DFT results

tantalum dioxide (TaO2) (space group I41/a) | DFT-PBEsol | volume of the conventional unit cell (Z = 32): 1111 Å³ | volume per atom: 11.57 Å³
Cs2Hf15Al3Bi6 (space group P-3m1) | r2SCAN+rVV10 | volume of the conventional unit cell (Z = 1): 670.0 Å³ | volume per atom: 25.77 Å³
CrRh4CuIn2 (space group P4/mmm) | DFT-r2SCAN | volume of the conventional unit cell: 118.8 Å³ | number of atoms in the cell: 8
ScAsO3 (space group R3m) | DFT-HSE06 | volume of the conventional unit cell (hexagonal axes, Z = 3): 218.4 Å³ | volume per atom: 14.56 Å³